DFT results

- film of lead iodide (0001) [4H polytype] on tellurium dioxide (110), lattice match 2: r2SCAN+rVV10 work of separation W_sep 0.153 J/m2, shortest distance across the interface 3.51 Å, interfacial dipole shift -0.0171 eV
- I-42d CuInSe2(103) on I-42d AgGaSe2(103), fit 2: r2SCAN+rVV10 ideal work of separation 1.31 J/m2, minimum film–substrate interatomic distance 2.43 Å, potential step due to the interface dipole -0.52 eV
- film of Bi₄Te₃(101̄4) on rubidium tetrachlorozincate (011): r2SCAN+rVV10 work of separation W_sep 0.18 J/m2, shortest distance across the interface 3.19 Å, interfacial dipole shift 0.70 eV
- film of zinc silicon nitride (100) on strontium oxide (100), lattice match 2: r2SCAN+rVV10 work of separation W_sep 1.64 J/m2, shortest distance across the interface 1.65 Å, interfacial dipole shift 2.82 eV
- P31c Si3N4(10-10) on Pm-3m SrTiO3(110): r2SCAN+rVV10 work of separation W_sep 3.17 J/m2, shortest distance across the interface 1.65 Å, interfacial dipole shift 3.19 eV
- film of magnesium heptaboride (010) on barium zinc fluoride (010): r2SCAN+rVV10 work of separation W_sep 1.24 J/m2, shortest distance across the interface 1.94 Å, interfacial dipole shift 1.12 eV
- P-3m1 BaMg2Bi2(0001) on Fm-3m Rb2Se(111): r2SCAN+rVV10 work of separation W_sep 0.46 J/m2, shortest distance across the interface 2.57 Å, interfacial dipole shift 2.22 eV
- film of hexagonal gallium nitride (112̄0) on gadolinium tantalate (001): r2SCAN+rVV10 work of separation W_sep 2.48 J/m2, shortest distance across the interface 1.87 Å, interfacial dipole shift -0.457 eV
- film of YNi₂(100) on trichromium silicide (100): r2SCAN+rVV10 work of separation W_sep 3.95 J/m2, shortest distance across the interface 2.20 Å, Φ(YNi₂) − Φ(Cr₃Si) -0.13 eV
- film of indium antimonide (100) on calcium sulfide (100): r2SCAN+rVV10 work of separation W_sep 0.428 J/m2, shortest distance across the interface 2.74 Å, interfacial dipole shift 1.05 eV
- P63/mmc Mg(0001) on P42/mnm RuO2(100), fit 3: r2SCAN+rVV10 work of separation W_sep 4.18 J/m2, shortest distance across the interface 1.90 Å, Φ(Mg) − Φ(RuO₂) -1.98 eV
- Fm-3m PaAs(100) on P63/mmc InSe(0001): r2SCAN+rVV10 (remark: this method failed a lab check: work of separation) work of separation W_sep 0.59 J/m2
- I-42d MgGeAs2(110) on Fm-3m K2PtCl6(100): r2SCAN+rVV10 work of separation W_sep 0.237 J/m2, shortest distance across the interface 2.48 Å, interfacial dipole shift 1.32 eV
- film of barium telluride (100) on RuGe(100): r2SCAN+rVV10 work of separation W_sep 1.41 J/m2, shortest distance across the interface 2.71 Å, interfacial dipole shift -0.893 eV
- Pm-3m ScPt(110) on Pnma NdGaO3(001): r2SCAN+rVV10 (remark: this method failed a lab check: work of separation) work of separation W_sep 2.60 J/m2
- film of cubic hafnium oxide (111) on calcium scandate (100): r2SCAN+rVV10 work of separation W_sep 1.26 J/m2, shortest distance across the interface 2.09 Å, interfacial dipole shift 1.49 eV
- Fm-3m LiBr(110) on P63/mmc BaAgSb(0001): r2SCAN+rVV10 work of separation W_sep 0.272 J/m2, shortest distance across the interface 3.30 Å, interfacial dipole shift 0.332 eV
- film of zinc gallate (100) on silicon(100): r2SCAN+rVV10 work of separation W_sep 2.39 J/m2, shortest distance across the interface 1.66 Å, interfacial dipole shift 1.09 eV
- film of LaRh(010) on cobalt aluminide (110): r2SCAN+rVV10 work of separation W_sep 2.55 J/m2, shortest distance across the interface 2.47 Å, Φ(LaRh) − Φ(CoAl) -2.08 eV
- film of xenon(111) on monoclinic HZO(001) [ferroelectric hafnia (100)]: r2SCAN+rVV10 work of separation W_sep 0.208 J/m2, shortest distance across the interface 3.55 Å, interfacial dipole shift -0.339 eV
- film of gadolinium tantalate (001) on Ba₂TiSi₂O₈(100): r2SCAN+rVV10 work of separation W_sep 0.89 J/m2, shortest distance across the interface 2.15 Å, interfacial dipole shift 1.20 eV
- film of copper(100) on potassium zinc fluoride (100): r2SCAN+rVV10 (remark: this method failed a lab check: work of separation) work of separation W_sep 0.919 J/m2
- film of aluminum tetraoxycarbide (010) on Si₃Ge(210) [diamond structure (310)]: r2SCAN+rVV10 work of separation W_sep 1.88 J/m2, shortest distance across the interface 1.74 Å, interfacial dipole shift -0.39 eV
- film of LaCd(111) on Cu₃Sn(100): r2SCAN+rVV10 work of separation W_sep 2.02 J/m2, shortest distance across the interface 2.62 Å, Φ(LaCd) − Φ(Cu₃Sn) -1.12 eV
- film of Ni₃Sn₄(001) on Sr₂Nb₅O₉(001): r2SCAN+rVV10 work of separation W_sep 1.19 J/m2, shortest distance across the interface 2.07 Å, Φ(Ni₃Sn₄) − Φ(Sr₂Nb₅O₉) 1.43 eV
- film of platinum(100) on Ta₃Al₂C(100): r2SCAN+rVV10 work of separation W_sep 5.79 J/m2, shortest distance across the interface 1.99 Å, Φ(Pt) − Φ(Ta₃Al₂C) 1.61 eV
- Pm-3m SrMg(100) on I4/mcm Ni2B(110): r2SCAN+rVV10 work of separation W_sep 3.11 J/m2, shortest distance across the interface 2.42 Å, Φ(SrMg) − Φ(Ni₂B) -1.35 eV
- film of indium vanadate (010) on AgScSe₂(101̄0): r2SCAN+rVV10 work of separation W_sep 1.16 J/m2, shortest distance across the interface 2.02 Å, interfacial dipole shift 1.54 eV
- film of Al₂Ge₂O₇(111̄) on SrP(101̄0): r2SCAN+rVV10 work of separation W_sep 1.14 J/m2, shortest distance across the interface 2.39 Å, interfacial dipole shift 1.59 eV
- film of strontium chloride (111) on GST124(0001): r2SCAN+rVV10 work of separation W_sep 0.174 J/m2, shortest distance across the interface 3.62 Å, interfacial dipole shift 0.109 eV
- R-3m PdCoO2(0001) on P4/mmm Ca3BN3(110): r2SCAN+rVV10 (remark: this method failed a lab check: work of separation) work of separation W_sep 2.48 J/m2
- film of Nb₅Te₄(100) on InGaSb₂(112) [zincblende (110)]: r2SCAN+rVV10 (remark: this method failed a lab check: work of separation) work of separation W_sep 0.35 J/m2